Computed values

| formula | space group | method | result |
|---|---|---|---|
| Bi₂CoO₇S | Pbcm | r2SCAN+U+rVV10 | energy above hull 2 meV/atom; density 6.90 g/cm³; formation energy with spin-orbit coupling -1.436 eV/atom |
| C₁₂H₅Cl₅ | P1̄ | r2SCAN+rVV10 | energy above hull 226 meV/atom; cohesive energy 5.10 eV/atom; density 1.78 g/cm³ |